Computed values

| formula | space group | system | functional | metastable transition level above valence band (-1/-2) [eV] | metastable transition level below conduction band (-1/-2) [eV] |
|---|---|---|---|---|---|
| wurtzite BeO | P63mc | F on O's site next to F on O's site | HSE | 8.23 | 1.35 |